Computed values

formula, space group, method, net moment [μB per formula unit]
KMnCmWO6, P21, r2SCAN+U, 0.00
NaCmMo2O8, I-4, r²SCAN, 0.00